r2SCANh predicts that GaBe₈Mg₇S₁₆ [P2, #3] has a magnetic moment of 0.00 μB per formula unit.
r2SCAN+rVV10 gives CdYbNa₂Sb₂ [Pmc2₁, #26] a magnetic moment of 0.00 μB per formula unit.
r2SCAN meta-GGA gives La2Ir3PtP4 [P-4m2] a magnetic moment of 0.00 μB per formula unit.
HSE06+D3 predicts that MgCa₂AsI₃ [P3m1, #156] has a magnetic moment of 0.00 μB per formula unit.